tetragonal barium copper arsenide BaCu6As2 in No. 123 by r2SCAN -> cell volume 152.2 Å³, number of atoms in the cell 9